BiAuO2 [P2_1/m]
functional: HSE06
calculated band gap Eg: 1.85 eV

CoCr2Se4 [C2/m]
functional: HSE06
calculated band gap Eg: 1.27 eV

ZrCoIn5 [P4/mmm]
functional: r²SCAN
calculated band gap Eg: 0.00 eV

Ca2Os2Ge2C [C2/m]
functional: SCAN+rVV10
calculated band gap Eg: 0.00 eV